Calculated properties

## trigonal CuCr$_4$VS$_8$ in P3m1
r2SCAN meta-GGA results
crystallographic density D$_x$: 3.99 g/cm³
energy above the convex hull of competing phases: 48 meV atom⁻¹
E$_{coh}$: 4.27 eV atom⁻¹

## monoclinic Ta$_5$W$_{11}$ in Pm
DFT (PBEsol) results
crystallographic density D$_x$: 18.78 g/cm³
energy above the convex hull of competing phases: 22 meV atom⁻¹
electronic density of states at the Fermi level N(E$_F$): 0.39 per eV per atom

## amorphous Zn70Sn21W9 oxide
r2SCAN+rVV10 results
remark: a learned potential made the glass
dens.: 6.160 g/cm³
E-modulus: 91.774 GPa
mean cation coordination number: 4.711
average bond length: 1.999 Å
ΔE$_f$: -1.713 eV atom⁻¹

## triclinic Nb$_2$Pt$_2$S$_4$TeSe$_3$ in P1
r2SCAN+D3(BJ) results
crystallographic density D$_x$: 7.013 g/cm³
average nearest-neighbour interatomic distance: 2.440 Å
a-axis lattice constant: 6.879 Å
lattice parameter b: 6.911 Å
lattice parameter c: 7.004 Å
mean Se–neighbor distance (3 nearest neighbors): 2.606 Å

## tetragonal Y$_5$BSe$_4$ in I4/m
r2SCAN meta-GGA results
crystallographic density D$_x$: 5.50 g/cm³
energy above the convex hull of competing phases: 15 meV atom⁻¹
E$_{coh}$: 5.47 eV atom⁻¹
electronic density of states at the Fermi level N(E$_F$): 0.30 per eV per atom

## orthorhombic ordered Mg$_{0.6}$Zn$_{0.4}$O in Immm
r2SCAN meta-GGA results
crystallographic density D$_x$: 4.97 g/cm³
energy above the convex hull of competing phases: 37 meV atom⁻¹
E$_{coh}$: 4.63 eV atom⁻¹

## rhombohedral H$_6$NiO$_3$F$_3$ in R3m
DFT (PBEsol) results
crystallographic density D$_x$: 2.667 g/cm³
average nearest-neighbour interatomic distance: 1.202 Å
mean distance between the nickel site and the 6 closest atoms: 1.901 Å

## hexagonal LuCd$_2$ in P6/mmm
DFT (PBEsol) results
crystallographic density D$_x$: 9.909 g/cm³
average nearest-neighbour interatomic distance: 2.940 Å
a-axis lattice constant: 4.829 Å
lattice parameter c: 3.318 Å
mean distance between the lutetium site and the 14 closest atoms: 3.255 Å

## non-crystalline Pb$_{11.6}$Zn$_{6.8}$La$_4$Te$_{17.7}$O$_{59.8}$
r2SCAN+rVV10 results
remark: a learned potential made the glass
mass density ρ$_m$: 6.43 g/cm³

## Mg3CdTe4 in P-4m2
r2SCAN+rVV10 results
crystallographic density D$_x$: 4.29 g/cm³
energy above the convex hull of competing phases: 2 meV atom⁻¹
E$_{coh}$: 3.00 eV atom⁻¹

## triclinic BaGe$_2$O$_4$ in P-1
r2SCAN meta-GGA results
crystallographic density D$_x$: 4.42 g/cm³
energy above the convex hull of competing phases: 54 meV atom⁻¹
E$_{coh}$: 5.16 eV atom⁻¹

## tetragonal Bi$_2$HfO$_4$S in P4/mmm
r2SCAN+rVV10 results
crystallographic density D$_x$: 9.77 g/cm³
energy above the convex hull of competing phases: 56 meV atom⁻¹
E$_{coh}$: 5.37 eV atom⁻¹